DFT results

Compound & Symmetry & Functional & Sr 4d PDOS at EF (states/eV/Sr atom) & Os 5d PDOS at EF (states/eV/Os atom) & O 2p PDOS at EF (states/eV/O atom) \\
\hline
SrOsO3 & Pnma & r2SCAN & 0.022 & 0.75 & 0.10 \\